DFT results

Task: estimate the DFT (r2SCAN) result for lithium gadolinium tetraphosphate in #15 (temp. 600 K).
Answer: cubic forces at classical thermal displacements percent of harmonic 18, four phonon percent of heat carrying phonons scattering 26 and tunnelling percent of conductivity 32

Task: estimate the DFT (r2SCAN) result for Zn₃InAlO₆ (zinc indium aluminum oxide) in #160 (temp. 300 K).
Answer: cubic forces at classical thermal displacements percent of harmonic 18, four phonon percent of heat carrying phonons scattering 6 and tunnelling percent of conductivity 1